Simulation summary

With GGA-PBEsol, we obtain for Ag3SiF7 (space group Cm) (+4.5% biaxial strain in the (100) plane) (remark: doubtful: the result may have an error that comes from the set-up or the analysis) an out-of-plane strain normal to (100) of -6.714 %.